Computed values

Sr3TiAl2O9 in No. 164, biaxial ε∥ = +0.5%, (0001) plane
functional: r2SCAN meta-GGA
lowest optical phonon frequency at Γ (imaginary shown as negative): 131.4 cm^-1

ZrOs2Sn in No. 225
functional: DFT-LDA
lowest optical phonon frequency at Γ (imaginary shown as negative): 168.2 cm^-1